Simulation summary

## GeTaS4 (#11)
r²SCAN+rVV10 results
density: 4.90 g/cc
ΔE vs. competing phases: 25 meV per atom
cohesive energy per atom: 4.90 eV per atom
DOS at E_F: 0.12 per eV per atom

## glassy SnO2-Al2O3-Ga2O3-In2O3 (17.5 mol% Al2O3, 6.5 mol% Ga2O3 and 5.8 mol% In2O3, balance SnO2)
r²SCAN+rVV10 results
remark: a learned potential made the glass
density: 5.847 g/cc
modulus of elasticity: 136.254 GPa
average cation coordination: 5.451
bond length (mean): 2.005 Å
formation energy: -2.134 eV per atom

## ZnRu2W (#225)
HSE results
density: 13.46 g/cc
ΔE vs. competing phases: -143 meV per atom

## V2Ti2CrO8 (#7)
r²SCAN+U results
density: 4.73 g/cc
ΔE vs. competing phases: 37 meV per atom

## GaCuLaCaO5 (#8)
r²SCAN results
density: 5.56 g/cc

## ordered BaLuAgSe0.5S2.5 (#8)
r²SCAN results
density: 6.082 g/cc
mean nearest-neighbor separation: 2.732 Å
cell parameter a: 17.39 Å
b: 4.033 Å
cell length c: 8.630 Å
β (conventional cell): 103.1 degrees

## Ag4CaO3 (#164)
r²SCAN results
density: 7.54 g/cc
ΔE vs. competing phases: 100 meV per atom
cohesive energy per atom: 3.59 eV per atom
DOS at E_F: 0.39 per eV per atom

## Hf2BeGe3Se (P4/nmm)
r²SCAN results
density: 9.32 g/cc
ΔE vs. competing phases: 45 meV per atom
cohesive energy per atom: 5.04 eV per atom
DOS at E_F: 0.12 per eV per atom

## a-Si33.5Zr5.5O27.5N33.6
r²SCAN+rVV10 results
remark: a learned potential made the glass
density: 3.218 g/cc
modulus of elasticity: 166.507 GPa
average cation coordination: 4.226
bond length (mean): 1.784 Å
formation energy: -1.917 eV per atom

## Ni8TlF24 (#200)
r²SCAN results
density: 4.79 g/cc
ΔE vs. competing phases: 52 meV per atom
cohesive energy per atom: 3.82 eV per atom
DOS at E_F: 0.21 per eV per atom

## a-Al29.1Ta5.2Zr3O62.7
r²SCAN+rVV10 results
remark: a learned potential made the glass
density: 4.43 g/cc

## Ga5As3Te3 (Pc)
r²SCAN+rVV10 results
density: 5.54 g/cc
ΔE vs. competing phases: 13 meV per atom
cohesive energy per atom: 3.30 eV per atom